DFT results

crystal & symmetry & system & measured & method & remark & result \\
\hline
orthorhombic ordered PbSnSe1.5Te0.5 & Pmmm & neutral tellurium-on-tin antisite defect (Te_Sn), 32-atom supercell & - & DFT-PBEsol & - & calculated electronic gap between occupied and empty levels 0.000 eV \\
rhombohedral Cr2Hf2WC5 & R-3m & - & - & PBEsol+DMFT & - & largest screened d-shell local moment in the paramagnetic phase 1.440 μ_B; max. instantaneous d moment 2.327 μ_B \\
rhombohedral Ti3N2 & R-3c & (11-20) surface & - & DFT (r2SCAN) & - & electron work function 3.36 eV \\
iron(110) [Im-3m]/potassium hexafluorosilicate (110) [Fm-3m] & - & - & - & r2SCAN+rVV10 & - & shortest film–substrate distance 2.21 angstrom; interface dipole barrier 1.30 eV \\
cubic ScMgIrSn & F-43m & Sn-119 Moessbauer spectrometry & - & DFT (r2SCAN) & - & Sn Mössbauer isomer shift with respect to CaSnO3 or SnO2 1.27 mm/s; quadrupolar splitting for Sn 0.00 mm/s \\
monoclinic K3Sc2HfTe6 & C2/m & - & - & r2SCAN+rVV10 & - & average Bader volume of K 21.8 Å3; average Bader volume of Sc 12.2 Å3; average Bader volume of Hf 15.7 Å3; average Bader volume of Te 45.3 Å3 \\
BaPd2Sn5 & Immm & - & - & DFT (r2SCAN) & - & hyperbolic window width 0.00 eV; mean imaginary dielectric constant ε₂ due to interband transitions at wavelengths of 800 to 2500 nm 45 \\
orthorhombic Cs2HgSn3Se8 & P2_12_12_1 & using the r2SCAN-rVV10 relaxed structure & band gap 1.96 eV (orthorhombic) & G0W0 and the Wannier-Mott model, for the lowest exciton, which may be dark or indirect & with the binding by the Wannier–Mott model & calculated optical bandgap 2.19 eV \\
orthorhombic MoNi14Pt & Amm2 & - & - & DFT (r2SCAN) & - & resistivity–mean free path product along the worst axis 19.8 ×10⁻¹⁶ Ω m²; current spin polarization 19 % \\
Pm-3n V3Sn(100) on R-3m SrZrN2(10-14) & - & - & - & r2SCAN+rVV10 & - & shortest film–substrate distance 1.84 angstrom; interface dipole barrier 1.60 eV \\
tetragonal CaZrV2O8 & I-4m2 & aluminum substituting for zirconium (Al_Zr) & - & r2SCAN with HSE06 band edges & - & ZPL of the conduction-band-to-defect transition (initial charge state 0) 2.94 eV; reorganization energy for electron capture by the q = 0 defect 1.16 eV; ⟨ħω⟩ (e⁻ capture, initial q = 0) 62 meV; classical activation energy for non-radiative electron capture by a centre of charge 0 0.68 eV; vertical emission energy for radiative electron capture by the 0 state 1.78 eV; spectral width of the emission at T = 300 K (e⁻ capture, initial q = 0) 0.69 eV \\
Sc20O19 & I4/m & - & - & hybrid DFT (HSE06) & - & calculated bandgap 0.00 eV \\